First-principles data

Within r²SCAN+rVV10, 1T-HfSe2 (P-3m1) (at 600 K) is found to have a κL,a of 5.4 W/m·K, a b-direction phonon thermal conductivity kph of 5.4 W/m·K and a c-axis lattice thermal conductivity of 1.1 W/m·K.
Within r²SCAN, AlLiAs2O7 (C2, #5) (for T = 600 K) is found to have a κL,a of 2.7 W/m·K, a b-direction phonon thermal conductivity kph of 2.4 W/m·K and a c-axis lattice thermal conductivity of 3.0 W/m·K.
VLiCs2O4 (Cmc2_1, #36) (for T = 300 K) was studied in r²SCAN, where its κL,a equals 1.4 W/m·K, its b-direction phonon thermal conductivity kph equals 0.69 W/m·K and its c-axis lattice thermal conductivity equals 0.96 W/m·K.
Bi2Sr2Ba (P-3m1, #164) (for T = 600 K) was studied in r²SCAN+rVV10, where its κL,a equals 0.70 W/m·K, its b-direction phonon thermal conductivity kph equals 0.70 W/m·K and its c-axis lattice thermal conductivity equals 0.86 W/m·K.
spinel zinc indate (for T = 300 K) was studied in r²SCAN, where its phonon thermal conductivity (κph) equals 18 W/m·K, its κL (isotopically pure) equals 18 W/m·K, its lattice thermal conductivity at a grain size of 100 nm equals 7.9 W/m·K, its lattice thermal diffusivity equals 6.9 mm²/s, its constant-volume heat capacity equals 2.62 MJ/(m³ K) and its anharmonic phonon linewidth as a percentage of phonon frequency (weighted by heat capacity) equals 1.5.
Ba3Cu2O4F2 (I4/mmm) (at 300 K) was studied in r²SCAN, where its κL,a equals 4.5 W/m·K, its b-direction phonon thermal conductivity kph equals 4.5 W/m·K and its c-axis lattice thermal conductivity equals 1.8 W/m·K.
Mn2SiSe4 (Pnma) (at 600 K) was studied in r²SCAN, where its κL,a equals 0.77 W/m·K, its b-direction phonon thermal conductivity kph equals 0.95 W/m·K and its c-axis lattice thermal conductivity equals 1.4 W/m·K.
Within r²SCAN, BaSnP2O8 (P-3, #147) (for T = 300 K) is found to have a κL,a of 2.8 W/m·K, a b-direction phonon thermal conductivity kph of 2.8 W/m·K and a c-axis lattice thermal conductivity of 1.5 W/m·K.
Within r²SCAN+rVV10, HfTiS6 (Pm) (at 600 K) is found to have a phonon thermal conductivity (κph) of 3.7 W/m·K, a κL (isotopically pure) of 3.7 W/m·K, a lattice thermal conductivity at a grain size of 100 nm of 2.7 W/m·K, a lattice thermal diffusivity of 1.8 mm²/s, a constant-volume heat capacity of 2.05 MJ/(m³ K) and an anharmonic phonon linewidth as a percentage of phonon frequency (weighted by heat capacity) of 5.9.
Ruddlesden-Popper Ni2K3F7 (for T = 300 K) was studied in r²SCAN+U, where its κL,a equals 3.3 W/m·K, its b-direction phonon thermal conductivity kph equals 3.3 W/m·K and its c-axis lattice thermal conductivity equals 1.6 W/m·K.
magnesium pyrovanadate (Mg2V2O7) (C2/c, #15) (for T = 300 K) was studied in r²SCAN, where its κL,a equals 3.2 W/m·K, its b-direction phonon thermal conductivity kph equals 2.9 W/m·K and its c-axis lattice thermal conductivity equals 4.1 W/m·K.
Within r²SCAN, AgCuPtO4 (C2/m) (at 300 K) is found to have a κL,a of 4.5 W/m·K, a b-direction phonon thermal conductivity kph of 8.7 W/m·K and a c-axis lattice thermal conductivity of 3.9 W/m·K.
Within r²SCAN, KSi2N3 (Cmc2_1, #36) (for T = 600 K) is found to have a phonon thermal conductivity (κph) of 20 W/m·K, a κL (isotopically pure) of 20 W/m·K, a lattice thermal conductivity at a grain size of 100 nm of 12 W/m·K, a lattice thermal diffusivity of 6.2 mm²/s, a constant-volume heat capacity of 3.18 MJ/(m³ K) and an anharmonic phonon linewidth as a percentage of phonon frequency (weighted by heat capacity) of 0.88.
Within r²SCAN, agmantinite (SnMnAg2S4) (for T = 300 K) is found to have a phonon thermal conductivity (κph) of 1.0 W/m·K, a κL (isotopically pure) of 1.0 W/m·K, a lattice thermal conductivity at a grain size of 100 nm of 0.73 W/m·K, a lattice thermal diffusivity of 0.61 mm²/s, a constant-volume heat capacity of 1.63 MJ/(m³ K) and an anharmonic phonon linewidth as a percentage of phonon frequency (weighted by heat capacity) of 3.7.
Within r²SCAN, CrCuTeO6 (P4_2nm, #102) (for T = 300 K) is found to have a κL,a of 12 W/m·K, a b-direction phonon thermal conductivity kph of 12 W/m·K and a c-axis lattice thermal conductivity of 14 W/m·K.
Within r²SCAN+rVV10, Sr5As2P6 (C2/m, #12) (for T = 600 K) is found to have a phonon thermal conductivity (κph) of 1.6 W/m·K, a κL (isotopically pure) of 1.6 W/m·K, a lattice thermal conductivity at a grain size of 100 nm of 1.2 W/m·K, a lattice thermal diffusivity of 1.0 mm²/s, a constant-volume heat capacity of 1.55 MJ/(m³ K) and an anharmonic phonon linewidth as a percentage of phonon frequency (weighted by heat capacity) of 3.0.
Within r²SCAN, IrScBiO6 (P-31c, #163) (for T = 300 K) is found to have a κL,a of 2.4 W/m·K, a b-direction phonon thermal conductivity kph of 2.4 W/m·K and a c-axis lattice thermal conductivity of 2.3 W/m·K.
Within r²SCAN, CuDy3SiS7 (P6_3, #173) (for T = 600 K) is found to have a phonon thermal conductivity (κph) of 1.1 W/m·K, a κL (isotopically pure) of 1.1 W/m·K, a lattice thermal conductivity at a grain size of 100 nm of 0.92 W/m·K, a lattice thermal diffusivity of 0.56 mm²/s, a constant-volume heat capacity of 2.01 MJ/(m³ K) and an anharmonic phonon linewidth as a percentage of phonon frequency (weighted by heat capacity) of 4.1.
Within r²SCAN, Cu2Ga2Se3S (C2) (at 600 K) is found to have a κL,a of 3.3 W/m·K, a b-direction phonon thermal conductivity kph of 3.1 W/m·K and a c-axis lattice thermal conductivity of 3.0 W/m·K.
Within r²SCAN, AgSi2BO6 (C2/c) (at 600 K) is found to have a phonon thermal conductivity (κph) of 2.7 W/m·K, a κL (isotopically pure) of 2.7 W/m·K, a lattice thermal conductivity at a grain size of 100 nm of 2.6 W/m·K, a lattice thermal diffusivity of 0.90 mm²/s, a constant-volume heat capacity of 2.97 MJ/(m³ K) and an anharmonic phonon linewidth as a percentage of phonon frequency (weighted by heat capacity) of 6.6.
Within r²SCAN, delafossite silver aluminum oxide (R-3m, #166) (for T = 600 K) is found to have a phonon thermal conductivity (κph) of 18 W/m·K, a κL (isotopically pure) of 18 W/m·K, a lattice thermal conductivity at a grain size of 100 nm of 14 W/m·K, a lattice thermal diffusivity of 5.2 mm²/s, a constant-volume heat capacity of 3.45 MJ/(m³ K) and an anharmonic phonon linewidth as a percentage of phonon frequency (weighted by heat capacity) of 2.1.
Sr5TeSe4 (I4/m, #87) (for T = 600 K) was studied in r²SCAN+rVV10, where its κL,a equals 3.4 W/m·K, its b-direction phonon thermal conductivity kph equals 3.4 W/m·K and its c-axis lattice thermal conductivity equals 3.7 W/m·K.
Within r²SCAN, Pd2Y2O5 (P4_2/m, #84) (for T = 300 K) is found to have a phonon thermal conductivity (κph) of 7.3 W/m·K, a κL (isotopically pure) of 7.4 W/m·K, a lattice thermal conductivity at a grain size of 100 nm of 4.7 W/m·K, a lattice thermal diffusivity of 2.8 mm²/s, a constant-volume heat capacity of 2.64 MJ/(m³ K) and an anharmonic phonon linewidth as a percentage of phonon frequency (weighted by heat capacity) of 1.7.
Ba4CaSe5 (R-3m) (at 300 K) was studied in r²SCAN+rVV10, where its κL,a equals 4.0 W/m·K, its b-direction phonon thermal conductivity kph equals 4.0 W/m·K and its c-axis lattice thermal conductivity equals 3.4 W/m·K.
Within r²SCAN, LiNdGeO4 (Pbcn) (at 600 K) is found to have a phonon thermal conductivity (κph) of 2.5 W/m·K, a κL (isotopically pure) of 2.5 W/m·K, a lattice thermal conductivity at a grain size of 100 nm of 2.1 W/m·K, a lattice thermal diffusivity of 0.77 mm²/s, a constant-volume heat capacity of 3.24 MJ/(m³ K) and an anharmonic phonon linewidth as a percentage of phonon frequency (weighted by heat capacity) of 4.8.
Within r²SCAN, FeMoGe (F-43m, #216) (for T = 600 K) is found to have a phonon thermal conductivity (κph) of 17 W/m·K, a κL (isotopically pure) of 18 W/m·K, a lattice thermal conductivity at a grain size of 100 nm of 12 W/m·K, a lattice thermal diffusivity of 6.1 mm²/s, a constant-volume heat capacity of 2.78 MJ/(m³ K) and an anharmonic phonon linewidth as a percentage of phonon frequency (weighted by heat capacity) of 0.98.
Within r²SCAN, La13Gd3O24 (C2) (at 300 K) is found to have a phonon thermal conductivity (κph) of 6.0 W/m·K, a κL (isotopically pure) of 6.0 W/m·K, a lattice thermal conductivity at a grain size of 100 nm of 3.4 W/m·K, a lattice thermal diffusivity of 3.0 mm²/s, a constant-volume heat capacity of 2.00 MJ/(m³ K) and an anharmonic phonon linewidth as a percentage of phonon frequency (weighted by heat capacity) of 2.3.
Within r²SCAN, NaP2 (C2/m, #12) (for T = 600 K) is found to have a κL,a of 0.71 W/m·K, a b-direction phonon thermal conductivity kph of 3.0 W/m·K and a c-axis lattice thermal conductivity of 0.81 W/m·K.
ZnCaPF (P4/nmm, #129) (for T = 600 K) was studied in r²SCAN, where its κL,a equals 2.9 W/m·K, its b-direction phonon thermal conductivity kph equals 2.9 W/m·K and its c-axis lattice thermal conductivity equals 1.6 W/m·K.
NiCrO(PO4) (C2/c) (at 300 K) was studied in r²SCAN+U, where its κL,a equals 15 W/m·K, its b-direction phonon thermal conductivity kph equals 15 W/m·K and its c-axis lattice thermal conductivity equals 11 W/m·K.
Within r²SCAN, Ba3GaB3O9 (R-3, #148) (for T = 300 K) is found to have a phonon thermal conductivity (κph) of 3.0 W/m·K, a κL (isotopically pure) of 3.0 W/m·K, a lattice thermal conductivity at a grain size of 100 nm of 2.0 W/m·K, a lattice thermal diffusivity of 1.4 mm²/s, a constant-volume heat capacity of 2.16 MJ/(m³ K) and an anharmonic phonon linewidth as a percentage of phonon frequency (weighted by heat capacity) of 2.2.
Within r²SCAN, Al2CuAgS4 (I-42m, #121) (for T = 300 K) is found to have a κL,a of 4.2 W/m·K, a b-direction phonon thermal conductivity kph of 4.2 W/m·K and a c-axis lattice thermal conductivity of 1.9 W/m·K.